Computed values

compound; symmetry; method; Hf spin moment [μB]; Co spin moment [μB]
C15 HfCo2; Fd-3m; r2SCAN+rVV10; 0.27; 1.33